Simulation summary

Ba2CuP2O8 in C2/m
functional: DFT-r2SCAN
remark: not the ground state
unit cell volume: 416.7 Å³
number of formula units Z: 2

In2CuCl2Br2 in I4/mmm
functional: DFT-PBEsol
unit-cell volume (14 atoms): 347.4 Å³

CsO in Immm
functional: DFT-r2SCAN
unit cell volume: 210.5 Å³
number of atoms in the cell: 8
volume per atom: 26.31 Å³

Au3AsS3 in P-3m1
functional: r2SCAN+rVV10
unit-cell volume: 376.5 Å³
number of atoms in the cell: 14